Formula & Space group & Functional & Formation energy [eV per atom] \\
\hline
YFe$_2$B$_2$ & #139 & r2SCAN & -0.3 \\